Calculated properties

compound; symmetry; case; theory; transition level above valence band (+1/0) [eV]; transition level below conduction band (+1/0) [eV]
CdAlSbTe; #160; tellurium-on-antimony antisite defect (TeSb); r²SCAN+rVV10 with HSE06 band edges; 1.76; 0.01